Calculated properties

## CoPd [P4/mmm]
DFT (r2SCAN) results
cell volume: 26.25 Å³
number of formula units Z: 1

## copper(I) bromide [P63/mmc]
GFN1-xTB (tight binding) results
unit cell volume (Z = 2): 90.20 Å³

## Bi2AlO5 [P21]
r2SCAN+rVV10 results
unit cell volume: 830.7 Å³
number of formula units Z: 8
volume per atom: 12.98 Å³

## cesium tetrafluoroantimonate(III) [C2]
DFT (PBEsol) results
volume of the unit cell (Z = 2): 260.9 Å³

## In2Ga4PSb5 [Cm]
PET-OMat-S (machine-learned potential) results
unit cell volume (Z = 2): 729.7 Å³
volume per atom: 30.41 Å³

## Bi2MnHfS6 [C2/m]
r2SCAN+rVV10 results
unit cell volume: 3231 Å³
number of atoms in the cell: 140

## AlMo2W3 [Cm]
DFT (r2SCAN) results
cell volume: 187.3 Å³
number of atoms in the cell: 12

## Ba7Cd2Li2O40P12 [P-1]
DFT (PBEsol) results
cell volume: 894.7 Å³
number of formula units Z: 1

## CsPbGaTe3 [Cmcm]
r2SCAN+rVV10 results
cell volume (Z = 4): 910.3 Å³

## HfN2U [P4/mmm]
DFT (r2SCAN) results
unit cell volume (4 atoms): 51.50 Å³

## GaNaOSe [P63/m]
DFT (r2SCAN) results
cell volume V: 635.3 Å³
number of atoms in the cell: 24

## BaPd2SnBi [P21/m]
r2SCAN+rVV10 results
volume of the unit cell: 251.0 Å³
number of formula units Z: 2

## Cd4Ni3 [I4/mmm]
DFT (r2SCAN) results
unit cell volume: 219.3 Å³
number of atoms in the cell: 14

## BeF48Mn16Sr7 [P31m]
hybrid DFT (HSE06) results
unit cell volume (72 atoms): 1108 Å³

## Ta4SbC2As [P-6m2]
hybrid DFT (HSE06) results
cell volume: 118.6 Å³
number of formula units Z: 1
volume per atom: 14.83 Å³

## CuLa2Li5Y4 [I4/mmm]
DFT (PBEsol) results
cell volume V (24 atoms): 591.4 Å³

## BiSbSc8Te6 [Immm]
SevenNet-l3i5 (machine-learned potential) results
volume of the unit cell: 820.8 Å³
number of atoms in the cell: 32

## Cl12Mg5V [C2/m]
r2SCAN+U+rVV10 results
cell volume V: 793.4 Å³
number of formula units Z: 2

## Ti6C5S [C2/m]
DFT (PBEsol) results
cell volume V (24 atoms): 256.1 Å³

## AlAsBi3Ga3 [Pmm2]
DFT (PBEsol) results
unit-cell volume: 234.0 Å³
number of atoms in the cell: 8
volume per atom: 29.24 Å³

## Cs3TlCl4 [Fmm2]
DFT (r2SCAN) results
volume of the conventional unit cell: 1309 Å³
number of atoms in the cell: 32

## C15 HfNi2 [Fd-3m]
DFT (LDA) results
volume of the conventional unit cell (Z = 8): 309.1 Å³

## BaPRu2Si [I4mm]
DFT (LDA) results
unit cell volume (Z = 2): 188.2 Å³

## Be4CuV [R-3m]
DFT (r2SCAN) results
unit cell volume (hexagonal axes, Z = 6): 334.1 Å³